formula, symmetry, system, theory, remark, result
monoclinic As1 Bi3 S3, "P2_1/m, no. 11", n-type conduction, r2SCAN with spin–orbit coupling, "The undoped crystal's own electrons and holes change the coefficient by 10 μV/K or more up to 10¹⁹ per cm³ at 300 K, up to 10¹⁹ at 600 K and up to 10²⁰ at 900 K, and the second set's often at heavier doping and lower temperature too. Those values, of which some even have their sign reversed, hang on the gap, and on giving electrons and holes the same relaxation time. r2SCAN usually makes a gap too narrow. HSE06 gives these bands a gap of 0.05 eV", highest power factor over relaxation time (300 K) 8.6 ×10¹⁰ W/(m K² s); highest power factor over relaxation time (600 K) 27 ×10¹⁰ W/(m K² s); highest power factor over relaxation time (900 K) 47 ×10¹⁰ W/(m K² s)
hexagonal Ba4 F14 Zn3, "P-62m, no. 189", n-type conduction, r2SCAN with spin–orbit coupling, -, highest power factor over relaxation time (300 K) 3.2 ×10¹⁰ W/(m K² s); highest power factor over relaxation time (600 K) 8.6 ×10¹⁰ W/(m K² s); highest power factor over relaxation time (900 K) 15 ×10¹⁰ W/(m K² s)
tetragonal cesium hydrosulfide (CsSH), "I4/m, no. 87", n-type conduction, r2SCAN with spin–orbit coupling, -, "highest power factor over relaxation time (with a coefficient of at least 100 microvolt per K, 300 K) 3.9 ×10¹⁰ W/(m K² s); highest power factor over relaxation time (with a coefficient of at least 100 microvolt per K, 600 K) 16 ×10¹⁰ W/(m K² s); highest power factor over relaxation time (with a coefficient of at least 100 microvolt per K, 900 K) 36 ×10¹⁰ W/(m K² s)"
β-Zn2P2O7, C2/m, electrons, HSE06 with spin–orbit coupling, -, highest power factor over relaxation time (300 K) 2.7 ×10¹⁰ W/(m K² s); highest power factor over relaxation time (600 K) 7.6 ×10¹⁰ W/(m K² s); highest power factor over relaxation time (900 K) 14 ×10¹⁰ W/(m K² s)
MgGa2SnAs4, I-42m, electrons, r2SCAN with spin–orbit coupling, -, highest power factor over relaxation time (300 K) 3.8 ×10¹⁰ W/(m K² s); highest power factor over relaxation time (600 K) 14 ×10¹⁰ W/(m K² s); highest power factor over relaxation time (900 K) 32 ×10¹⁰ W/(m K² s)
Ca3AlAs3, Pnma, electrons, HSE06 with spin–orbit coupling, -, highest power factor over relaxation time (300 K) 4.8 ×10¹⁰ W/(m K² s); highest power factor over relaxation time (600 K) 13 ×10¹⁰ W/(m K² s); highest power factor over relaxation time (900 K) 22 ×10¹⁰ W/(m K² s)
hexagonal In1 S1 Se1 Y1, "P-6m2, no. 187", n-type conduction, r2SCAN with spin–orbit coupling, "The undoped crystal's own electrons and holes change the coefficient by 10 μV/K or more up to 10¹⁸ per cm³ at 900 K, and the second set's often at heavier doping and lower temperature too. Those values hang on the gap, and on giving electrons and holes the same relaxation time. r2SCAN usually makes a gap too narrow. HSE06 gives these bands a gap of 1.16 eV", "highest power factor over relaxation time (with a coefficient of at least 100 microvolt per K, 300 K) 10 ×10¹⁰ W/(m K² s)"
monoclinic As4 Ni2 Pd2 Ti2 Zr1, "Pm, no. 6", free holes, r2SCAN with spin–orbit coupling, "The undoped crystal's own electrons and holes change the coefficient by 10 μV/K or more up to 10²⁰ per cm³ at 300 K, up to 10²¹ at 600 K and up to 10²¹ at 900 K, and the second set's often at heavier doping and lower temperature too. Those values, of which some even have their sign reversed, hang on the overlap, and on giving electrons and holes the same relaxation time. r2SCAN can close a real gap. HSE06 gives these bands no gap", highest power factor over relaxation time (300 K) 6.2 ×10¹⁰ W/(m K² s); highest power factor over relaxation time (600 K) 4.8 ×10¹⁰ W/(m K² s); highest power factor over relaxation time (900 K) 2.2 ×10¹⁰ W/(m K² s)
grossite CA2, -, n-type conduction, HSE06 with spin–orbit coupling, -, highest power factor over relaxation time (300 K) 2.8 ×10¹⁰ W/(m K² s); highest power factor over relaxation time (600 K) 7.7 ×10¹⁰ W/(m K² s); highest power factor over relaxation time (900 K) 14 ×10¹⁰ W/(m K² s)
InSb3S6, P21/m, holes, r2SCAN with spin–orbit coupling, "The undoped crystal's own electrons and holes change the coefficient by 10 μV/K or more up to 10¹⁸ per cm³ at 900 K, and the second set's often at heavier doping and lower temperature too. Those values hang on the gap, and on giving electrons and holes the same relaxation time. r2SCAN usually makes a gap too narrow. HSE06 gives these bands a gap of 1.73 eV", highest power factor over relaxation time (300 K) 11 ×10¹⁰ W/(m K² s); highest power factor over relaxation time (600 K) 20 ×10¹⁰ W/(m K² s); highest power factor over relaxation time (900 K) 27 ×10¹⁰ W/(m K² s)
monoclinic Ba2 S1 Se3 Si1, "P2_1/m, no. 11", n-type conduction, r2SCAN with spin–orbit coupling, -, highest power factor over relaxation time (300 K) 7.9 ×10¹⁰ W/(m K² s); highest power factor over relaxation time (600 K) 21 ×10¹⁰ W/(m K² s); highest power factor over relaxation time (900 K) 35 ×10¹⁰ W/(m K² s)
tetragonal Ba2 Hf1 S4, "I4/mmm, no. 139", n-type conduction, HSE06 with spin–orbit coupling, -, highest power factor over relaxation time (300 K) 7.4 ×10¹⁰ W/(m K² s); highest power factor over relaxation time (600 K) 14 ×10¹⁰ W/(m K² s); highest power factor over relaxation time (900 K) 21 ×10¹⁰ W/(m K² s)